Q: What does r2SCAN+U+rVV10 give for monoclinic PbFe2I8 (lead iron iodide) (space group C2/m, monoclinic)?
A: The convex hull distance ΔE_hull is 80 meV/atom, the mass per unit volume is 4.83 g/cm^3 and the E_form (SOC) is -0.327 eV atom⁻¹.

Task: estimate the r2SCAN result for tetragonal MgZrBi intermetallic (space group P4/nmm, tetragonal).
Answer: mean Mg Bader volume 8.4 Å³, mean Zr Bader volume 21.2 Å³ and mean Bi Bader volume 43.8 Å³

Q: What does r2SCAN+rVV10 give for triclinic C10H12Cl2CuN4O2 (space group P-1, triclinic)?
A: The elastic constant C11 is 23.2 GPa, the elastic constant C12 is 8.7 GPa, the elastic constant C13 is 8.0 GPa, the elastic constant C22 is 21.8 GPa, the elastic constant C23 is 15.7 GPa and the elastic constant C33 is 35.5 GPa.

Task: estimate the r2SCAN+U result for monoclinic CuHgMn2O6 (copper mercury manganese oxide) (space group C2/m, monoclinic).
Answer: convex hull distance ΔE_hull 31 meV/atom, mass per unit volume 5.46 g/cm^3 and E_form (SOC) -1.333 eV atom⁻¹

Q: What does r2SCAN give for hexagonal ErPdSn intermetallic (space group P-62m, hexagonal)?
A: The wavelength of the reflectance dip is 470 nm and the R_min at the reflectivity dip is 41 %.

Task: estimate the r2SCAN+rVV10 result for Pnma NiSi(001) on Fm-3m PbTe(100).
Answer: minimum distance across the interface d_min 2.63 Å

Q: What does r2SCAN give for rhombohedral Al8C3N4 (space group R-3m, rhombohedral)?
A: The free-carrier plasma frequency is 1.9 eV, the ⟨v_F²⟩^(1/2) is 0.41 ×10⁶ m/s, the logarithmic moment ωln of the Eliashberg function is 43 meV, the coupling-weighted RMS phonon energy is 58 meV, the λ⟨ω²⟩ is 840 meV² and the phonon energy at which the cumulative electron-phonon coupling λ(ω) reaches half its total is 48 meV.

Task: estimate the r2SCAN+rVV10 result for orthorhombic C4H6ClLiN2 (space group Pca2_1, orthorhombic).
Answer: convex hull distance ΔE_hull 210 meV/atom, cohesive energy per atom 4.41 eV atom⁻¹ and mass per unit volume 1.22 g/cm^3

Q: What does r2SCAN+rVV10 shifted to the HSE06 gap give for Rb2YbBr4 (space group I4/mmm)?
A: The zero-frequency electronic refractive index is 1.66, the electronic dielectric constant is 2.74, the refractive index at 589 nm is 1.69, the birefringence in the long-wavelength limit is 0.022, the 589 nm birefringence is 0.033 and the photon energy hν at the 1 per micron onset of direct absorption is 3.26 eV.

Q: What does HSE06 give for Nb on the Zr site (NbZr) in tetragonal MgZrN2 (magnesium zirconium nitride) (space group I4_1/amd, tetragonal)?
A: The (+1/0) donor level above the valence band is 1.60 eV and the (+1/0) donor level below the conduction band is 0.00 eV.

Q: What does r2SCAN give for AgBiW2O8 (space group I-4)?
A: The upper limit of the phonon spectrum is 913 cm-1, the mean phonon frequency is 334 cm-1, the ΘD from the first moment of the phonon DOS is 641 K, the maximum phonon gap width Δω_max is 307 cm-1, the E_ZPE is 62.2 meV/atom and the isochoric specific heat capacity (298 K) is 0.286 J/g·K.

Q: What does PET-OMat-S (machine-learned potential) give for monoclinic Ti4Co7Ni intermetallic (space group P2/m, monoclinic)?
A: The Debye temperature (elastic) is 504.2 K.

Task: estimate the PBEsol result for trigonal NaInHfF6 (sodium indium hafnium fluoride) (space group P312, trigonal).
Answer: V/N 18 Å³/atom

Q: What does HSE06 give for tetragonal Y3Au2Ga intermetallic (space group P4/mmm, tetragonal) (under uniaxial strain of +0.75% in the [100] direction)?
A: The lowest zone-centre optic mode frequency (negative when imaginary) is 47.35 cm-1.

Task: estimate the HSE06 result for rhombohedral Ag6ClF7 (space group R3, rhombohedral).
Answer: computed band gap Eg 0.2 eV

Task: estimate the r2SCAN result for Ca2Pt2In3Ga (space group Cm).
Answer: interband ε2 at 3 eV 13 and interband ε2 at 5 eV 5.0